First-principles data

At the r2SCAN meta-GGA level, Bi6ZnO7(PO4)2 in C2 shows a distance to the convex hull of 0.0 meV atom⁻¹, a cohesive energy of 4.43 eV per atom, a D_calc of 7.82 g/cc and a ΔHf (incl. SOC) of -1.625 eV per atom.
At the r²SCAN+rVV10 level, amorphous Ti62Nb24La14 oxide (remark: a learned potential made the glass; this method failed its lab check; its conductivities tend to be low) shows an Allen–Feldman thermal conductivity κAF at T = 100 K of 0.455 W m⁻¹ K⁻¹, an Allen–Feldman thermal conductivity κAF at T = 150 K of 0.654 W m⁻¹ K⁻¹, an Allen–Feldman thermal conductivity κAF at T = 200 K of 0.800 W m⁻¹ K⁻¹, an Allen–Feldman thermal conductivity κAF at T = 250 K of 0.904 W m⁻¹ K⁻¹, an Allen–Feldman thermal conductivity κAF at T = 400 K of 1.07 W m⁻¹ K⁻¹ and an Allen–Feldman thermal conductivity κAF at T = 500 K of 1.13 W m⁻¹ K⁻¹.
According to MGGAC, the (010) surface of VWMo2Si8 in Cmm2 (3.9 Å film) has a density of states within about 0.2 eV of the Fermi energy of 0.988 states/eV per atom.
At the HSE06 hybrid DFT level, C4H6NO5Rh in P21/c shows a computed Eg^dir of 2.40 eV and a computed band gap in the presence of spin-orbit coupling of 2.40 eV.
At the r2SCAN meta-GGA level, monoclinic nickel manganese selenide (NiMn2Se4) in C2/m shows a ρλ figure of merit along the worst transport axis of 32.3 ×10⁻¹⁶ Ω m² and a spin polarization P of the electric current of 98 %.
According to r2SCAN meta-GGA, Au2InAlS2Se2 in P1 (remark: without LO-TO splitting) has a highest-frequency Γ mode without LO–TO splitting of 413 cm-1.
According to r²SCAN+U, triclinic calcium yttrium vanadium oxide (CaY2VO6) in P1 has a site-averaged V spin moment (incl. induced contributions) of 1 μ_B.
At the r2SCAN meta-GGA level, Zr4AlSnC2 in P-6m2 shows a V/N of 18 A^3/atom.
At the r2SCAN meta-GGA level, MnNi2CuN in P4/mmm (remark: not the ground state) shows a D_calc of 7.690 g/cc, a mean nearest-neighbour distance of 2.036 Å, a unit cell dimension a of 3.738 Å, a cell parameter along the c axis of 3.862 Å and a mean distance between the nickel site and the 2 closest atoms of 1.869 Å.
According to r²SCAN+rVV10, La5P4Te in Immm (remark: metallic, and in good metals electrons carry most of the heat) has a Pugh's ductility index (B/G) of 1.68, a speed of sound (longitudinal) of 4.95 km/s, a transverse sound velocity of 2.85 km/s, an average sound velocity of 3.17 km/s, a Debye temperature θD of 308 K and a minimum lattice thermal conductivity of 0.63 W m⁻¹ K⁻¹.
At the HSE03 level, Cr substituting for Ni in B2 NiAl in Pm-3m (25% Cr) (remark: doubtful: the average over energy may be far from the value at the Fermi level itself, and can even change the other way) shows a density of states within about 0.4 eV of the Fermi energy of 0.245 states/eV per atom.
At the r2SCAN meta-GGA level, tetragonal ruthenium niobium oxide (RuNbO4) in I41md (remark: the magnetic order is undecided) shows a magnetic moment of 0.2 μ_B/atom.
At the PET-OMat-S (machine-learned potential) level, TiNbRu3Ga in Amm2 (+1.5% uniaxial strain along [001]) (remark: without LO-TO splitting) shows a highest-frequency Γ mode without LO–TO splitting of 259 cm-1.
According to r²SCAN+rVV10, amorphous Pb–Te–O (20 at.% Pb, 20 at.% Te and 60 at.% O) (remark: a learned potential made the glass; this method failed its lab check; its conductivities tend to be low) has a thermal conductivity (Allen-Feldman, 300 K) of 0.364 W m⁻¹ K⁻¹ and a thermal diffusivity at 300 K of 0.193 mm²/s.
At the r²SCAN+rVV10 level, monoclinic C8H3BrO4Zn in P21/c shows a Pugh's ductility index (B/G) of 1.77, a speed of sound (longitudinal) of 3.26 km/s, a transverse sound velocity of 1.85 km/s, an average sound velocity of 2.06 km/s, a Debye temperature θD of 268 K and a minimum lattice thermal conductivity of 0.74 W m⁻¹ K⁻¹.
At the r2SCAN meta-GGA level, trigonal intermetallic Sc3NiPd2 in P-3m1 shows a volume-specific absorption cross-section σ_abs/V of a small sphere in H₂O (400–700 nm) of 27 μm²/μm³ and a volume-specific absorption cross-section σ_abs/V of a small sphere in H₂O (700–1350 nm) of 8.0 μm²/μm³.
According to vdW-DF3-opt1, monoclinic potassium magnesium zirconium sulfide (K2MgZrS4) in P2/m has a wavenumber of the lowest-lying optical phonon at the Brillouin zone centre (negative if imaginary) of 75.19 cm-1.
At the HSE06 hybrid DFT level, H_O (site 2 of 3) in monoclinic calcium orthotellurate (Ca3TeO6) in P21/c (1/24 substitution) shows a computed widest gap in the density of states around EF of 2.692 eV, a computed HOMO-LUMO energy gap ΔEHL of 1.281 eV, a total spin magnetic moment of the cell of 1 μ_B and a largest local magnetic moment (spin contribution) of 0.142 μ_B.
According to r2SCAN meta-GGA, monoclinic thallium tetrafluoroaluminate (TlAlF4) in C2/c has an elastic stiffness constant C11 of 83.8 GPa, an elastic stiffness constant C12 of 28.8 GPa, an elastic stiffness constant C13 of 33.5 GPa, an elastic stiffness constant C22 of 98.4 GPa, an elastic stiffness constant C23 of 30.8 GPa and an elastic stiffness constant C33 of 92.7 GPa.
At the r²SCAN with HSE06 band edges level, V_O in monoclinic yttrium zinc oxide (Y2ZnO4) in C2/m (4i position, fractional coordinates 0.08, 0, 0.65) (remark: further charges may be stable) shows a zero-phonon line for hole capture in charge state +1 of 3.59 eV, a Franck–Condon relaxation energy on hole trapping by the +1 charge state of 1.21 eV, a mean phonon energy ħω for hole capture at q = +1 of 45 meV, a HR factor S, lower limit (h⁺ capture, charge state +1) of 27.0, a ΔEb (classical, nonradiative hole capture, q = +1) of 1.17 eV and a peak emission energy Eem for hole capture at charge +1 (if radiative) of 2.38 eV.
According to r2SCAN meta-GGA, tetragonal intermetallic Mg2Pd in I4/mmm has an enthalpy of formation of -0.5 eV per atom.
At the r2SCAN meta-GGA level, orthorhombic lanthanum copper germanide (LaCuGe3) in Cmmm shows an ε2^inter(3 eV) of 14 and an ε2^inter(5 eV) of 8.7.
At the r2SCAN meta-GGA level, tetragonal lutetium scandium vanadium oxide (LuScV2O8) in I-4m2 shows a wavenumber of the lowest-lying optical phonon at the Brillouin zone centre (negative if imaginary) of 96.54 cm-1.
According to r2SCAN meta-GGA, orthorhombic lanthanum cobalt silicide (La2Co5Si4) in Fmmm has a magnetic moment of 0.4 μ_B/atom.
According to r²SCAN+U, monoclinic calcium tantalum molybdenum oxide (Ca2TaMoO6) in P21/m (remark: without scattering by spins) has a κph,a (300 K, r2SCAN+U BTE) of 5.27 W m⁻¹ K⁻¹, a lattice thermal conductivity along the b axis at 300 K (BTE, r2SCAN+U) of 5.55 W m⁻¹ K⁻¹, a lattice thermal conductivity along the c axis at 300 K (BTE, r2SCAN+U) of 5.24 W m⁻¹ K⁻¹, a lattice thermal conductivity along the most conductive direction at 300 K (BTE, r2SCAN+U) of 5.55 W m⁻¹ K⁻¹ and a directionally averaged isotopically pure lattice thermal conductivity κ_lat at 300 K from the Boltzmann transport equation with r²SCAN+U of 5.38 W m⁻¹ K⁻¹.
At the DFT (PBEsol) level, cubic terbium monotelluride (TbTe) in Fm-3m shows a compression modulus of 71 GPa.
According to r²SCAN+rVV10, ThICl in P21/m has an average QTAIM charge of Th of 1.37 e, an average QTAIM charge of I of -0.61 e and an average QTAIM charge of Cl of -0.77 e.
At the r²SCAN+U level, K2Ni2(SO4)3 in P213 shows a K-projected ⟨ωph⟩ of 109 cm-1, a Ni-projected ⟨ωph⟩ of 208 cm-1, a S-projected ⟨ωph⟩ of 694 cm-1 and an O-projected ⟨ωph⟩ of 506 cm-1.
At the r2SCAN meta-GGA level, trigonal magnesium zirconium tantalum carbide (MgZr2Ta3C6) in P-3m1 shows a D_calc of 9.59 g/cc, a decomposition energy ΔEd (compound minus competing phases) of 71 meV atom⁻¹, a cohesive energy of 7.51 eV per atom and a N(EF) of 0.19 per eV per atom.
At the r2SCAN meta-GGA level, the (101) surface plane of Ruddlesden-Popper K3Cu2F7 (outermost layer half a plane of F, subsurface CuF, F and K) shows a surface energy σ of 0.5 J/m^2.
At the HSE06 hybrid DFT level, a Sc_Ga-F_i pair in wurtzite gallium nitride (remark: Sc_Ga–F_i can rearrange into a lower defect; shallow levels aren't counted) shows a minimum stable defect charge q of -1 e.
According to r2SCAN meta-GGA, cubic Sc3CBi in Pm-3m has a number of 6p electrons per bismuth atom in filled states of 3.9 and a barycentre of the filled part of the Bi 6p band referenced to the Fermi energy of -3.91 eV.